First-principles data

We ran r2SCAN with HSE06 band edges on lanthanum substituting for calcium in orthorhombic dicalcium silicide (Pnma) (4c site (0.02, 0.25, 0.18), most favorable growth conditions for this defect) (remark: further charges may be stable) and found that its formation energy with Fermi level at valence band top (charge +1) is -0.23 eV and its formation energy with Fermi level at valence band top (charge 0) is 0.47 eV.
When oxygen substituting for arsenic in As4 Hg1 In4 Se1 (R3m) (lattice site 3a (0 0 0.05), growth environment most favourable for its incorporation) is calculated with r2SCAN+rVV10 with HSE06 band edges, the formation energy with Fermi level at valence band top (charge +1) is 1.10 eV, the formation energy with Fermi level at valence band top (charge 0) is 1.40 eV and the formation energy with Fermi level at valence band top (charge -1) is 2.50 eV.
When a copper vacancy defect in Ba1 Cu2 Se2 (Pnma) (4c site (0.06, 0.25, 0.89), most favorable growth conditions for this defect) is calculated with r2SCAN with HSE06 band edges, the formation energy with Fermi level at valence band top (charge 0) is 0.41 eV and the formation energy with Fermi level at valence band top (charge -1) is 0.43 eV.
When an arsenic vacancy defect in As3 P1 Si2 Zn2 (C2) (4c site (0.25, 0.76, 0.26), most favorable growth conditions for this defect) is calculated with r2SCAN with HSE06 band edges, the formation energy with Fermi level at valence band top (charge +1) is 1.84 eV, the formation energy with Fermi level at valence band top (charge 0) is 2.49 eV, the formation energy with Fermi level at valence band top (charge -1) is 3.26 eV, the formation energy with Fermi level at valence band top (charge -2) is 4.70 eV and the formation energy with Fermi level at valence band top (charge -3) is 6.54 eV.